Simulation summary

Task: estimate the PET-OMat-S (machine-learned potential) result for monoclinic Zr₄Zn₂S (C2/m).
Answer: cell volume V 274.4 Å³ and number of atoms in the cell 14

Q: What does DFT (PBEsol) give for tetragonal ZrOS (I-4m2)?
A: The unit cell volume (Z = 4) is 224.5 Å³.

Task: estimate the DFT (LDA) result for hexagonal CdIn₂SiO₆ (P-6m2).
Answer: unit-cell volume (Z = 1) 122.2 Å³

Task: estimate the DFT (r2SCAN) result for hexagonal Zr₅Ga₃ (P6₃/mcm).
Answer: unit cell volume (Z = 2) 327.0 Å³ and volume per atom 20.44 Å³

Task: estimate the r2SCAN+rVV10 result for Nb₂CAs MAX phase.
Answer: cell volume V 114.2 Å³, number of atoms in the cell 8 and volume per atom 14.28 Å³

Q: What does AM05 give for sphalerite-type CdTe?
A: The unit-cell volume is 278.8 Å³ and the number of atoms in the cell is 8.

Q: What does DFT (PBEsol) give for monoclinic TaMo₂O₈ (C2/m)?
A: The unit cell volume is 356.7 Å³ and the number of atoms in the cell is 22.

Task: estimate the mBEEF result for monoclinic Sr₂Sn₄SbAs₃ (Cm).
Answer: unit cell volume 581.5 Å³ and number of atoms in the cell 20